With r²SCAN+rVV10, we obtain for amorphous Nb48Hf26Y20Zr6 oxide (remark: a learned potential made the glass) a lattice vibrational entropy at 300 K of 2.41 k_B per atom and a zero-point energy (ZPE) of 69.0 meV per atom. Calculations on Sc3Ni2Cu (P-3m1) with DFT (r2SCAN) yield an E_hull of 3 meV per atom, an energy of cohesion of 4.61 eV/atom, an electronic density of states at the Fermi level N(E_F) of 0.70 per eV per atom, a Sommerfeld constant without mass enhancement of 9.84 mJ/(mol K²) and a volumetric mass density of 5.46 g/cc. With PBEsol+DMFT, we obtain for TiCo8 (I4/mmm) (-1.6% uniaxial strain along [001]) a Sommerfeld coefficient γ of 93.15 mJ/(mol K²). Calculations on Ba2MgPt4Sn3 (P-4m2) with DFT (r2SCAN) yield an E_hull of 51 meV per atom, an energy of cohesion of 4.68 eV/atom, an electronic density of states at the Fermi level N(E_F) of 0.58 per eV per atom, a Sommerfeld constant without mass enhancement of 13.6 mJ/(mol K²), a volumetric mass density of 9.94 g/cc and a formation energy with SOC of -0.822 eV/atom.